Simulation summary

We ran DFT-HSE06 on Cd5STeSe3 (space group P1) and found that its unit cell volume is 293.9 Å³, its number of atoms in the cell is 10 and its volume per atom is 29.39 Å³.